According to BLYP, NiGeO₃ [R3̄, No. 148] (remark: other calculations of this phase find no net moment) has a net moment per formula unit of 2.0 μB.

At the r2SCAN level, BaAg₂SnSe₄ (barium silver tin selenide) [I222, No. 23] shows a net moment per formula unit of 0.00 μB.